Simulation summary

| Formula | Symmetry | Theory | Result |
|---|---|---|---|
| Pd2ZrSn | Fm-3m | MACE-MPA-0 (a learned potential that was trained on PBE), at its own relaxed structure and not DFT's | unit cell volume (Z = 4) 291.7 Å³; volume per atom 18.23 Å³ |
| InGaN2 | P3m1 | DFT (PBEsol) | unit-cell volume (8 atoms) 106.8 Å³ |
| fcc calcium metal | Fm-3m | DFT (PBEsol) | unit cell volume 162.3 Å³; number of atoms in the cell 4 |
| Ba5Ga6O14 | Cmc21 | hybrid DFT (HSE06) | volume of the unit cell (100 atoms) 1628 Å³ |